Calculated properties

When a lithium antisite on the zinc site (LiZn) in Li3Zn2SbO6 (C2/m, #12) (under the most favorable growth conditions for the defect) is calculated with r2SCAN with HSE06 band edges (remark: further charges may be stable), the formation energy ΔE_f with the Fermi level at the center of the bandgap is -0.37 eV. When a tin antisite on the strontium site (Sn_Sr) in SrSnV2O8 (C2/c, #15) (under the most favorable growth conditions for the defect) is calculated with r2SCAN with HSE06 band edges (remark: further charges may be stable), the formation energy ΔE_f with the Fermi level at the center of the bandgap is 1.37 eV. When a vacant indium site (VIn) in CuMgInTe3 (Cm, #8) (under the most favorable growth conditions for the defect) is calculated with r2SCAN+rVV10 with HSE06 band edges, the formation energy ΔE_f with the Fermi level at the center of the bandgap is 1.50 eV. When substitutional silicon (SiGe) in germanium-I (under the most favorable growth conditions for the defect) is calculated with r2SCAN with HSE06 band edges, the formation energy ΔE_f with the Fermi level at the center of the bandgap is 0.06 eV. We ran r2SCAN with HSE06 band edges on a native lithium interstitial (Li_i) in ferroelectric lithium tantalate (under the most favorable growth conditions for the defect) (remark: further charges may be stable) and found that its formation energy ΔE_f with the Fermi level at the center of the bandgap is -0.90 eV. We ran r2SCAN with HSE06 band edges on a substitutional tellurium impurity at the antimony site (TeSb) in Y3Cu3Sb4 (I-43d, #220) (under the most favorable growth conditions for the defect) and found that its formation energy ΔE_f with the Fermi level at the center of the bandgap is 0.79 eV. We ran r2SCAN with HSE06 band edges on a substitutional nitrogen impurity at the selenium site (NSe) in stannite copper cadmium tin selenide (under the most favorable growth conditions for the defect) and found that its formation energy ΔE_f with the Fermi level at the center of the bandgap is 3.03 eV. When a tellurium antisite on the silver site (TeAg) in ordered AgTe0.5S1.5 (Cc, #9) (4a site (0.0, 0.28, 0.46), most favorable growth conditions for the defect) is calculated with r2SCAN with HSE06 band edges (remark: further charges may be stable), the formation energy ΔE_f with the Fermi level at the center of the bandgap is 1.24 eV. When a Tb-on-Ge substitution in Ge3Se2Te (#156) (under growth conditions most conducive to the defect, on the 1a site at (0, 0, 0)) is calculated with r2SCAN+rVV10 with HSE06 band edges, the formation energy ΔE_f with the Fermi level at the center of the bandgap is 1.06 eV. When a substitutional vanadium impurity at the hafnium site in HfSnS3 (Pnma, #62) (under the most favorable growth conditions for the defect) is calculated with r2SCAN+rVV10 with HSE06 band edges, the formation energy ΔE_f with the Fermi level at the center of the bandgap is 0.47 eV. We ran r2SCAN with HSE06 band edges on O on Cl's site in CuAlCl4 (P-42c) (in the growth that favours it most) and found that its formation energy ΔE_f with the Fermi level at the center of the bandgap is 1.78 eV. We ran r2SCAN with HSE06 band edges on a vacant nitrogen site (VN) in BaSi2O2N2 (Pbcn, #60) (under the most favorable growth conditions for the defect) and found that its formation energy ΔE_f with the Fermi level at the center of the bandgap is 2.22 eV. We ran r2SCAN with HSE06 band edges on Zn on Ba's site in Ba2ZnSi2O7 (C2/c) (in the growth that favours it most) and found that its formation energy ΔE_f with the Fermi level at the center of the bandgap is 1.79 eV. When a substitutional phosphorus impurity at the silicon site (PSi) in Mg2SnSiAs4 (I-4, #82) (under the most favorable growth conditions for the defect) is calculated with r2SCAN+rVV10 with HSE06 band edges, the formation energy ΔE_f with the Fermi level at the center of the bandgap is 1.25 eV. When a substitutional promethium impurity at the magnesium site (PmMg) in ordered MgBr0.5Cl1.5 (R-3m, #166) (3a site (0, 0, 0), most favorable growth conditions for the defect) is calculated with r2SCAN+rVV10 with HSE06 band edges, the formation energy ΔE_f with the Fermi level at the center of the bandgap is -0.08 eV. We ran r2SCAN with HSE06 band edges on a substitutional nitrogen impurity at the sulfur site (NS) in ordered Cd0.2Zn0.8S (P3m1, #156) (Wyckoff 1b, x = 1/3, y = 2/3, z = 0.39, at the chemical potential limit most favourable to the defect) and found that its formation energy ΔE_f with the Fermi level at the center of the bandgap is 1.86 eV.